r²SCAN+rVV10 shifted to the HSE06 gap predicts that C10H12AgAsF6N4 (space group C2/c) has a refractive index at 589 nm (along b) of 1.55, a refractive index at 589 nm (at 39° from c) of 1.80 and a refractive index at 589 nm (at 26° from a) of 1.92. r²SCAN+U+rVV10 shifted to the HSE06 gap predicts that Fr₂VCl₅ (space group P4/mmm) has a refractive index at 589 nm (across c) of 1.77 and a refractive index at 589 nm (along c) of 1.71. r²SCAN+rVV10 shifted to the HSE06 gap gives MoTeSe (space group R3m) a refractive index at 589 nm (across c) of 4.94 and a refractive index at 589 nm (along c) of 3.85. r²SCAN+rVV10 shifted to the HSE06 gap gives C₂₃H₁₉N₃S₂ (space group C2) a refractive index at 589 nm (at 48° from c) of 1.80, a refractive index at 589 nm (along b) of 1.88 and a refractive index at 589 nm (at 36° from a) of 2.07.